{"formula": "ZnYCsTe3", "sg": "Cmcm, no. 63", "case": "neutral V_{Te}, Te-rich", "xc": "r²SCAN+rVV10", "E_form [eV]": 2.91}
{"formula": "double perovskite OsLiBa2O6", "case": "neutral V_{Ba}, 40-atom cell, from the pure elements", "xc": "GGA-PBEsol", "remark": "doubtful: two programs disagree under PBEsol", "E_form [eV]": 6.38}
{"formula": "MoYO3", "sg": "Pnma, no. 62", "case": "neutral V_{O}, site 8d at 0.19 0.57 0.68, O-rich", "xc": "r²SCAN+U", "E_form [eV]": 5.72}
{"formula": "Zn6S5Se", "sg": "P31m, no. 157", "case": "neutral Se_{S} (site 1 of 2), 36-atom cell, from the pure elements", "xc": "GGA-PBEsol", "E_form [eV]": 0.41}
{"formula": "ordered Li2S0.5Se0.5", "sg": "P4/mmm, no. 123", "case": "neutral V_{S}, 48-atom cell, from the pure elements", "xc": "GGA-PBEsol", "E_form [eV]": 4.65}
{"formula": "MgV2Pd9", "sg": "P4/mmm", "case": "neutral Pd-on-V antisite, 48-atom cell, from the pure elements", "xc": "GGA-PBEsol", "E_form [eV]": 0.80}
{"formula": "Sn2HfSiO8", "sg": "I-4m2, no. 119", "case": "neutral V_{Si}, 48-atom cell, from the pure elements", "xc": "MACE-MPA-0 (machine-learned potential)", "E_form [eV]": 12.99}
{"formula": "Pt4SnS10", "sg": "C2/m, no. 12", "case": "neutral V_{S} (site 4 of 5), 30-atom cell, from the pure elements", "xc": "optB88-vdW", "remark": "doubtful: it includes the strain energy of another functional's geometry", "E_form [eV]": 2.00}
{"formula": "Cu5Ti", "sg": "F-43m, no. 216", "case": "neutral V_{Ti}, 24-atom cell, Cu-rich", "xc": "TM", "remark": "doubtful: it includes the strain energy of another functional's geometry", "E_form [eV]": 2.85}
{"formula": "AlGa4In3As8", "sg": "Cm, no. 8", "case": "neutral In_{i}, 32-atom cell, from the pure elements", "xc": "HSE", "remark": "doubtful: it includes the strain energy of another functional's geometry", "E_form [eV]": 3.53}
{"formula": "MgLa2YO", "sg": "P4/mmm", "case": "neutral Mg vacancy, 40-atom cell, from the pure elements", "xc": "GGA-PBEsol", "E_form [eV]": 1.90}
{"formula": "double perovskite Sr2NiTeO6", "sg": "C2/m", "case": "neutral Ni vacancy, Ni-rich", "xc": "r²SCAN+U", "E_form [eV]": 5.19}
{"formula": "Ga3In3As2Sb4", "sg": "Cm, no. 8", "case": "neutral V_{As} (next to 3 Ga and 1 In), 36-atom cell, from the pure elements", "xc": "SevenNet-0 (machine-learned potential)", "E_form [eV]": 1.45}
{"formula": "PtNb2S4Se2", "sg": "C2/m", "case": "neutral Nb vacancy, 27-atom cell, from the pure elements", "xc": "r²SCAN+rVV10", "E_form [eV]": 6.71}
{"formula": "YPS", "sg": "Pnma, no. 62", "case": "neutral V_{P}, P-rich", "xc": "r²SCAN", "E_form [eV]": 1.56}
{"formula": "InMg2SrGe", "sg": "I4mm, no. 107", "case": "neutral V_{Sr}, 25-atom cell, from the pure elements", "xc": "r²SCAN+rVV10", "E_form [eV]": 3.02}